[r²SCAN] YMg3Pt12 in P4/mmm: color coordinate L* = 83, CIELAB a* (+ red, − green) = -5, colour coordinate b* = -3, C*_ab = 6
[r²SCAN] Ga₂(SeO₃)₃ (gallium selenite) in P6₃/m, at 600 K: median heat-carrier MFP = 29 nm, median velocity of the phonons responsible for heat conduction = 2.8 km s⁻¹, median lifetime of the phonons responsible for heat conduction = 9.0 ps
[r2SCAN with HSE06 band edges] ordered AgGaTe₀.₅S₁.₅ in C2, Vac_Te, in the growth that favours it most: formation energy for E_F in the middle of the band gap = 1.97 eV
[r²SCAN] MgCoIrGa in F-43m: absorption cross section per particle volume (C_abs/V) for a small sphere immersed in water, 400 to 700 nm = 20 μm²/μm³, absorption cross section per particle volume (C_abs/V) for a small sphere immersed in water, 700 to 1350 nm = 4.2 μm²/μm³
[r2SCAN+U] Sr₂MnPdO₆ in R3̄m: convex hull distance ΔE_hull = 58 meV/atom, theoretical density = 5.80 g cm⁻³
[r²SCAN] PaIrSn in F-43m: energy separation ΔE to the next valence band = 0.00 eV
[r2SCAN+rVV10] AgMg₂InSe₄ in I4̄2m, at 300 K: lattice thermal conductivity = 2.0 W/m-K, k_L (no isotope scattering) = 2.0 W/m-K, lattice thermal conductivity of a polycrystal with 100 nm grains = 1.3 W/m-K, lattice contribution to the thermal diffusivity = 1.4 mm²/s, ρc_v = 1.45 MJ/(m³ K), heat-capacity-weighted anharmonic linewidth-to-frequency ratio in percent = 2.0
[r2SCAN+rVV10] Sr₃MnAs₃ in Pnma, at 600 K (remark: metallic, and in good metals electrons carry most of the heat; the lattice part leaves out scattering by electrons, so may be too high): lattice thermal conductivity = 0.80 W/m-K, k_L (no isotope scattering) = 0.80 W/m-K, lattice thermal conductivity of a polycrystal with 100 nm grains = 0.72 W/m-K, lattice contribution to the thermal diffusivity = 0.54 mm²/s, ρc_v = 1.47 MJ/(m³ K), heat-capacity-weighted anharmonic linewidth-to-frequency ratio in percent = 3.8
[GGA-PBEsol] BaScGeF in P4/nmm, -1% biaxial strain in the (110) plane: cell volume per atom = 24.1 Å3/atom
[PET-OMAD-S+D3(BJ) (machine-learned potential)] AuCl₃ (gold trichloride) in P2₁/c, +3% shear strain between [001] and [010]: energy difference ΔE with respect to the unstrained lattice = 0.846 meV/atom, shear stress = 0.392 GPa
[r²SCAN] TlSbBr₆ in C2/m: bulk modulus K = 7 GPa
[r²SCAN] HfRh₆Ga in P4/mmm: bulk modulus K = 239 GPa
[r2SCAN+rVV10 shifted to the HSE06 gap] Li₃PaBr₂Cl₆ in C2/m: refractive index in the long-wavelength limit = 1.86, high-frequency relative permittivity = 3.46, optical constant n at 589 nm = 1.94, long-wavelength birefringence = 0.043, birefringence value (Δn) at λ = 589 nm = 0.051, threshold energy for direct absorption of 1 per micrometer = 2.66 eV
[LDA] Ru₂FeAl in Fm3̄m, +1.6% biaxial strain in the (110) plane (remark: not the ground state): atomic orbital magnetic moment (most magnetic element) = 0.082 Bohr magnetons, energy difference ΔE with respect to the unstrained lattice = 9.320 meV/atom, average in-plane normal stress (+ tensile, − compressive) = 7.197 GPa
[r2SCAN+rVV10 shifted to the HSE06 gap] NpHBr6 in C2/m: refractive index in the long-wavelength limit = 2.16, high-frequency relative permittivity = 4.66, optical constant n at 589 nm = 2.46, long-wavelength birefringence = 0.397, birefringence value (Δn) at λ = 589 nm = 1.033, threshold energy for direct absorption of 1 per micrometer = 1.79 eV
[HSE06] PdSbO₄ in Cmmm: calculated energy gap = 0.00 eV
[r2SCAN+rVV10 with HSE06 band edges] Hf₂TiS₆ in C2/m, Hᵢ (remark: further charges may be stable): no-phonon line energy for hole trapping by the defect in charge state 0 = 1.16 eV
[GGA-PBEsol] Sr₂SiS₄ in P2₁/m: polycrystalline shear wave velocity = 2.376 km s⁻¹, θ_D^el = 274.8 K
[r2SCAN+rVV10] C12H10Cl2N2Zn in P-1: shear modulus G = 7.2 GPa, modulus of elasticity = 18.3 GPa, ν = 0.28, theoretical density = 1.82 g cm⁻³, hydrostatic bulk modulus = 12.8 GPa, A^U = 5.2
[r²SCAN] GaN with a Ga₀.₇Al₀.₃O₁.₀₉N₀.₂₇ overlayer (remark: a learned potential made the glass): density of the dielectric = 4.457 g cm⁻³, high-frequency dielectric constant of the insulator = 3.575
[r2SCAN shifted to the HSE06 gap] SrGe₃S₄ in Pm: refractive index in the long-wavelength limit = 3.11, high-frequency relative permittivity = 9.65, optical constant n at 589 nm = 3.57, long-wavelength birefringence = 0.328, birefringence value (Δn) at λ = 589 nm = 0.847, threshold energy for direct absorption of 1 per micrometer = 1.23 eV
[r²SCAN] ordered Ba₀.₅Sr₀.₅Pt₄B in P6/mmm: formation energy from the elements = -0.65 eV per atom
[PET-OMAD-S (machine-learned potential)] LiNbO3-type zinc metagermanate, Ga_Zn, 1 in 8: substitution energy E_sub = -0.31 eV
[r²SCAN] ZrTaGa in P4/nmm: mean Bader atomic volume of zirconium = 16.4 Å³, mean Bader atomic volume of tantalum = 18.3 Å³, mean Bader atomic volume of gallium = 22.2 Å³
[r²SCAN] BaPd₄Pt in Cmmm: real relative permittivity (n² − k²) at 633 nm = -6.1, imaginary relative permittivity (2nk) at 633 nm = 19
[r2SCAN shifted to the HSE06 gap] KGa₂VO₆ in C2/c: refractive index for 589 nm light polarised at an angle of 35° to the a-axis = 1.86, refractive index for 589 nm light polarised parallel to the b-axis = 1.87, refractive index at 589 nm at 11° to the c axis = 1.87
[r²SCAN] Mg₂Rh₃Ga in P4/mmm (remark: metallic, and in good metals electrons carry most of the heat): bulk-to-shear modulus ratio = 1.86, longitudinal elastic wave velocity (v_l) = 5.58 km s⁻¹, transverse sound velocity = 3.12 km s⁻¹, mean sound velocity v_m = 3.48 km s⁻¹, Debye temperature θ_D = 427 K, minimum lattice thermal conductivity κ_min = 1.1 W/m-K
[vdW-DF] Sr2Sc4S5O3 in Amm2 (remark: doubtful: it includes the strain energy of another functional's geometry): ΔE_mix vs. Cmcm SrSc₂O₄ and Cmcm SrSc₂S₄ = 117.9 meV/atom
[r²SCAN] HgPtO₂ in R3̄m: mean Bader atomic volume of mercury = 28.4 Å³, mean Bader atomic volume of platinum = 14.0 Å³, mean Bader atomic volume of oxygen = 11.6 Å³
[MACE-MPA-0 (machine-learned potential)] PdInAu₂Sn₂ in R3m: cell volume per atom = 23.6 Å3/atom
[r²SCAN] Rb5OsO6 in C2/m: hole effective mass along a direction 4° from [101] = 6.6 m_0, hole effective mass along a direction 2° from [101̄] = 12 m_0, b-axis hole effective mass = 17 m_0
[PBEsol+DMFT at 600 K] CuB₂O₄ (copper metaborate) in I4̄2d, double counting: following, bands: pbesol, kelvin: 600: spectral weight on magnetic ions normalised to the total at the poorer edge of the DMFT energy gap, assigned 0 if there is no gap or a broad band sets it = 35 %